DFT results

DFT (r2SCAN) gives Pt2Ni3 (space group P-1, triclinic) a ⟨q_Bader⟩(Ni) of 0.28 e and a ⟨q_Bader⟩(Pt) of -0.41 e.